monoclinic Ba₂BiTaO₆ was studied in DFT-PBEsol, where its cell volume equals 310.4 Å³ and its number of atoms in the cell equals 20. cubic CaZrIr₄ [F-43m] was studied in DFT-r2SCAN, where its unit-cell volume (Z = 4) equals 412.1 Å³. rhombohedral RbNaLiP [R3m] was studied in PET-OMat-S (machine-learned potential), where its unit-cell volume (hexagonal axes, 12 atoms) equals 347.7 Å³. tetragonal SnCd₃Se₃Te [P4mm] was studied in rev-vdW-DF2, where its unit cell volume (Z = 1) equals 203.7 Å³. hexagonal Ti₅Si₃C [P6₃/mcm] was studied in DFT-PBE, where its unit cell volume equals 250.2 Å³ and its number of atoms in the cell equals 18. trigonal Ra₂BaTeS₂ [P-3m1] was studied in r²SCAN+rVV10, where its cell volume (Z = 1) equals 227.9 Å³ and its volume per atom equals 37.99 Å³. monoclinic CsSbSe₂ [P2₁/c] was studied in HSEsol, where its unit cell volume (Z = 4) equals 559.4 Å³. Within r²SCAN+rVV10, monoclinic Ba₂InPbP [P2₁/m] is found to have a unit cell volume (10 atoms) of 369.8 Å³ and a volume per atom of 36.98 Å³. Within DFT-r2SCAN, rhombohedral PbMoF₆ [R-3m] is found to have a unit cell volume (hexagonal axes) of 331.9 Å³ and a number of formula units Z of 3. SbBN2 [R3m] was studied in MACE-MPA-0 (machine-learned potential), where its volume of the unit cell (hexagonal axes, Z = 3) equals 129.4 Å³. Within DFT-HSE06, monoclinic Cu₂HgGeTe₂Se₂ [C2] is found to have a unit-cell volume (16 atoms) of 417.0 Å³. Within r²SCAN+U, monoclinic KDy₂NiO₅ [P2₁/c] is found to have a unit cell volume (18 atoms) of 231.3 Å³ and a volume per atom of 12.85 Å³. Within DFT (LDA), LiAlSnPbO6 [R3] is found to have a unit-cell volume (hexagonal axes) of 324.5 Å³ and a number of formula units Z of 3. Within DFT-PBEsol, triclinic SrPd₂Sn₂ [P-1] is found to have a cell volume (5 atoms) of 116.5 Å³. Within r²SCAN+rVV10, monoclinic Ba₃Sb₂Se₇ [C2/c] is found to have a unit cell volume (96 atoms) of 3082 Å³. monoclinic SeO₂ (selenium dioxide) [P2₁] was studied in r²SCAN+D3(BJ), where its conventional cell volume equals 91.80 Å³, its number of atoms in the cell equals 6 and its volume per atom equals 15.30 Å³. Within DFT-r2SCAN, orthorhombic Mg₆IrPd₅ [Cmmm] is found to have a unit cell volume of 370.8 Å³ and a number of formula units Z of 2. Within DFT-PBEsol, rhombohedral CsKOs₂F₁₂ [R-3m] is found to have a unit cell volume (hexagonal axes) of 816.0 Å³ and a number of formula units Z of 3. cubic Ca₄Pd₃Ag [Im-3m] was studied in DFT-r2SCAN, where its unit cell volume (Z = 2) equals 357.0 Å³. Within r²SCAN+U, Ca2NiFeO6 [C2/m] is found to have a unit cell volume of 208.4 Å³, a number of atoms in the cell of 20 and a volume per atom of 10.42 Å³. Within DFT (LDA), WC-type molybdenum monocarbide is found to have a conventional cell volume (2 atoms) of 20.06 Å³. Within r²SCAN+D3(BJ)-ATM, scandium aluminate perovskite is found to have a cell volume V (20 atoms) of 184.5 Å³ and a volume per atom of 9.225 Å³. monoclinic Sm(OH)S·H₂O [Cm] was studied in DFT-r2SCAN, where its unit-cell volume equals 177.9 Å³, its number of atoms in the cell equals 14 and its volume per atom equals 12.71 Å³. Within r²SCAN+rVV10, triclinic Ta₂Mo₈AlNi [P-1] is found to have a volume of the conventional unit cell (12 atoms) of 185.5 Å³.